Simulation summary

Sn2OF5 in C2/m
functional: r2SCAN meta-GGA
band edge's slope at 300 K (conduction edge at a fixed lattice): -0.65 meV/K
band edge's zero point shift (conduction edge at a fixed lattice): -222 meV
band edge's shift at 300 K (conduction edge at a fixed lattice): -347 meV

Ag₂CdS₄Si in Pmn2₁
functional: r2SCAN meta-GGA
band edge's slope at 300 K (valence edge at a fixed lattice): 0.18 meV/K
band edge's zero point shift (valence edge at a fixed lattice): 54 meV
band edge's shift at 300 K (valence edge at a fixed lattice): 89 meV

cobalt diarsenide in P2₁/c
functional: r2SCAN meta-GGA
remark: By 300 K the gap moves by over half of itself, which is too much for a theory of second order
band edge's slope at 300 K (valence edge at a fixed lattice): 0.15 meV/K
band edge's zero point shift (valence edge at a fixed lattice): 29 meV
band edge's shift at 300 K (valence edge at a fixed lattice): 58 meV

BeHg₃Te₄ in I-42m
functional: r2SCAN meta-GGA
band edge's slope at 300 K (valence edge at a fixed lattice): 0.01 meV/K
band edge's zero point shift (valence edge at a fixed lattice): 14 meV
band edge's shift at 300 K (valence edge at a fixed lattice): 11 meV

GeTe2 in I-42d
functional: r2SCAN meta-GGA
band edge's slope at 300 K (conduction edge at a fixed lattice): -0.13 meV/K
band edge's zero point shift (conduction edge at a fixed lattice): -23 meV
band edge's shift at 300 K (conduction edge at a fixed lattice): -50 meV

BaN₈OSi₆ in Imm2
functional: r2SCAN meta-GGA
band edge's slope at 300 K (valence edge at a fixed lattice): 0.37 meV/K
band edge's zero point shift (valence edge at a fixed lattice): 261 meV
band edge's shift at 300 K (valence edge at a fixed lattice): 330 meV

CdGaNO in Pca2₁
functional: r2SCAN meta-GGA
band edge's slope at 300 K (conduction edge at a fixed lattice): -0.11 meV/K
band edge's zero point shift (conduction edge at a fixed lattice): -51 meV
band edge's shift at 300 K (conduction edge at a fixed lattice): -71 meV

BaNiO2 in Cmcm
functional: r2SCAN meta-GGA
band edge's slope at 300 K (valence edge at a fixed lattice): 0.37 meV/K
band edge's zero point shift (valence edge at a fixed lattice): 122 meV
band edge's shift at 300 K (valence edge at a fixed lattice): 204 meV

LiNbO₆Sr₃ in R-3c
functional: r2SCAN meta-GGA
band edge's slope at 300 K (conduction edge at a fixed lattice): -0.32 meV/K
band edge's zero point shift (conduction edge at a fixed lattice): -263 meV
band edge's shift at 300 K (conduction edge at a fixed lattice): -310 meV

H₆Li₂NiSr in C2/m
functional: r2SCAN meta-GGA
band edge's slope at 300 K (conduction edge at a fixed lattice): -0.15 meV/K
band edge's zero point shift (conduction edge at a fixed lattice): -150 meV
band edge's shift at 300 K (conduction edge at a fixed lattice): -175 meV

monoclinic aluminium niobate
functional: r2SCAN meta-GGA
band edge's slope at 300 K (valence edge at a fixed lattice): 0.34 meV/K
band edge's zero point shift (valence edge at a fixed lattice): 369 meV
band edge's shift at 300 K (valence edge at a fixed lattice): 418 meV